Computed values

| formula | symmetry | theory | remark | total magnetic moment per formula unit [Bohr magnetons] |
|---|---|---|---|---|
| Li6MgSiH4 | I4/mmm | r²SCAN | - | 0.00 |
| CsBa$_5$Ta$_4$Nb$_2$O$_{18}$ | #123 | r²SCAN | - | 0.00 |
| half-Heusler TiCoSb | #216 | LAK | - | 0.00 |
| Sr3VO5 | P4/ncc | r2SCAN+U | the magnetic order is undecided | 1.00 |
| Fe$_5$Ga | #65 | GGA-PBEsol | - | 10.69 |
| Ag$_2$BeSiTe$_4$ | #82 | r²SCAN | - | 0.00 |
| LiTi$_2$Cr$_6$O$_{13}$ | #148 | r²SCAN | another spin order may be lower | 18.99 |
| CsCr$_5$Te$_4$S$_4$ | #12 | GGA-PBE | - | 3.00 |
| EuTa$_2$B$_6$ | #71 | r²SCAN | - | 0.00 |
| Mn$_3$As$_2$ | #11 | r2SCAN+rVV10 | - | 0.00 |
| Ba3O2(O2) | Pnnm | r²SCAN | - | 0.00 |
| SnNb$_2$O$_7$ | #8 | r2SCAN+rVV10 | - | 0.00 |
| Fe$_2$GaGe | #139 | r²SCAN | - | 5.39 |
| Cd$_2$SeS | #122 | HSE06+D3 | - | 0.00 |
| KLi$_2$H$_3$S$_3$ | #8 | r²SCAN | - | 0.00 |
| LiVO(PO4) | Pnma | r2SCAN+U | - | 0.00 |
| LaInO3 | P63cm | HSE | - | 0.00 |
| PdCo$_3$Ni$_3$ | #160 | r²SCAN | another spin order may be lower | 8.13 |
| Fe$_4$PtNi$_3$ | #65 | GGA-PBE | another spin order may be lower | 13.02 |
| hexagonal FeTe | #194 | GGA-PBEsol | other calculations of this phase find no net moment | 2.13 |
| ErTeI | Pmmn | rev-vdW-DF2 | 4f moments left out | 0.00 |
| Cs2AuN3 | P4/mbm | r2SCAN+rVV10 | - | 0.00 |
| FeSb3(PO4)6 | R3 | r2SCAN+U | - | 5.00 |
| LaIrS$_6$ | #148 | r²SCAN | - | 0.00 |
| Rb$_3$BN$_2$ | #139 | r2SCAN+rVV10 | - | 0.00 |
| MgNiF$_4$ | #65 | HSE | other calculations of this phase find no net moment | 2.00 |
| Na$_3$LiNpO$_5$ | #8 | HISS | another spin order may be lower | 1.0 |
| La$_2$Ag$_2$V$_3$O$_{10}$ | #139 | r²SCAN | another spin order may be lower | 3.01 |
| MgTi$_2$Au$_3$ | #123 | r2SCAN+rVV10 | doubtful; another spin order may be lower | 2.17 |
| RuVCoGa | F-43m | HSE | other calculations of this phase find no net moment | 1.0 |
| Ra$_2$NiTaO$_6$ | #225 | r2SCAN+U | - | 1.0 |
| Mg$_3$In$_2$SnTe$_8$ | #81 | r2SCAN+rVV10 | - | 0.00 |